Calculated properties

r²SCAN run on wurtz-stannite Ag2CdSnS4 finished: binding energy E_b of the Frohlich hole polaron = 26 meV, large-polaron binding energy for electrons = 11 meV